Computed values

tetragonal Cs2PdHgBr6 (space group #139) by GGA-PBEsol -> enthalpy of formation -1.15 eV atom⁻¹
monoclinic Ti2Nb6Sn (space group #12) by r²SCAN -> reflectance (λ = 450 nm) 54 %, reflectance (λ = 550 nm) 57 %, reflectance (λ = 633 nm) 60 %, reflectance (λ = 650 nm) 61 %
triclinic AgTe2F9 (space group #2) by r²SCAN -> minimum Te–F interatomic distance 1.88 Å, minimum Ag–F interatomic distance 2.52 Å
Au4Li3 (space group Immm) by SevenNet-l3i5 (machine-learned potential) -> volume per atom 16.2 Å³ per atom